Simulation summary

ScPtGe in Pnma
functional: r2SCAN
conventional cell volume: 208.3 Å³
number of formula units Z: 4

MgPdAu4 in C2/m
functional: r2SCAN
volume of the conventional unit cell (12 atoms): 202.6 Å³

CSi₇ in P-4m2
functional: GFN1-xTB (tight binding)
unit-cell volume: 150.6 Å³
number of atoms in the cell: 8

Ba₃Ru₂P₄ in I4/mmm
functional: r2SCAN
cell volume V: 511.9 Å³
number of atoms in the cell: 18

Ni₂PAs in P-6m2
functional: PBEsol
cell volume: 52.02 Å³
number of formula units Z: 1

Hf₃MoW₂N₆ in P-62m
functional: PBEsol
unit-cell volume: 127.2 Å³
number of formula units Z: 1
volume per atom: 10.60 Å³

Y₂Co₁₄B in P4₂/mnm
functional: r2SCAN
conventional cell volume (68 atoms): 846.6 Å³
volume per atom: 12.45 Å³

chalcopyrite LiInTe2 in I-42d
functional: r2SCAN
cell volume (Z = 4): 540.6 Å³
volume per atom: 33.79 Å³

MgNiGa in P-62m
functional: PBEsol
unit cell volume: 128.8 Å³
number of atoms in the cell: 9

hcp Ir
functional: GFN1-xTB (tight binding)
unit cell volume: 30.81 Å³
number of atoms in the cell: 2
volume per atom: 15.41 Å³

K in Im-3m
functional: PBE
unit cell volume: 146.3 Å³
number of atoms in the cell: 2

TaTi₂Al₆ in C222
functional: r2SCAN
volume of the unit cell: 298.9 Å³
number of atoms in the cell: 18

WMoVS₆ in Cm
functional: vdW-DF-cx
unit cell volume: 308.4 Å³
number of atoms in the cell: 18

bcc Ta
functional: r2SCAN
unit cell volume: 36.19 Å³
number of atoms in the cell: 2
volume per atom: 18.09 Å³

ordered Sn₀.₂₅Ge₀.₂₅Si₀.₅O₂ in Cmm2
functional: PET-OMAD-S (machine-learned potential)
cell volume (24 atoms): 222.1 Å³

SiS2 in Pa-3
functional: PET-OMAD-S (machine-learned potential)
unit cell volume: 184.6 Å³
number of formula units Z: 4

TiNbO₄ in I-4m2
functional: PBE
volume of the unit cell (Z = 2): 150.9 Å³
volume per atom: 12.58 Å³

Zn₂GaBiO₆ in R3
functional: PBEsol
conventional cell volume (hexagonal axes, Z = 3): 333.2 Å³
volume per atom: 11.11 Å³

Tl₂InSbS₄ in I-42m
functional: LDA
volume of the unit cell (16 atoms): 410.7 Å³

Ga3As2Sb in P3m1
functional: r2SCAN
unit-cell volume: 148.7 Å³
number of atoms in the cell: 6
volume per atom: 24.78 Å³

Hf₃Mo₂Pd in P4/mmm
functional: r2SCAN
unit-cell volume: 108.7 Å³
number of atoms in the cell: 6

Sr₂LaSnO in P4/mmm
functional: r2SCAN
volume of the conventional unit cell (Z = 1): 133.1 Å³

Ti₂PdCu in P4/mmm
functional: HSE06
unit cell volume: 59.92 Å³
number of atoms in the cell: 4

NaPF6 in Fm-3m
functional: PET-MAD-S 1.6 (machine-learned potential)
unit cell volume (Z = 4): 463.9 Å³
volume per atom: 14.50 Å³

TiVGeSi₃ in C2
functional: PBEsol
unit cell volume: 162.1 Å³
number of atoms in the cell: 12

Mg₂ZnAl₃Sb₃Te₃ in Cm
functional: PET-OMat-S+D3(BJ) (machine-learned potential)
unit cell volume: 724.5 Å³
number of atoms in the cell: 24

MoCo2PtSi5 in Cm
functional: MACE-MPA-0 (machine-learned potential)
unit cell volume: 262.4 Å³
number of formula units Z: 2

MgSiN₂ in R3m
functional: r2SCAN
unit cell volume (hexagonal axes): 129.5 Å³
number of formula units Z: 3

K₂CdSiTe₄ in I-42m
functional: HSE06
unit cell volume (16 atoms): 544.3 Å³

rock-salt GeS in Fm-3m
functional: MS2
unit cell volume: 155.5 Å³
number of atoms in the cell: 8
volume per atom: 19.44 Å³

Zr₅Mo in P-1
functional: r2SCAN
unit cell volume: 131.0 Å³
number of atoms in the cell: 6
volume per atom: 21.83 Å³

vacancy-ordered double perovskite Rb₂WCl₆ in Fm-3m
functional: PBEsol
unit cell volume (Z = 4): 945.8 Å³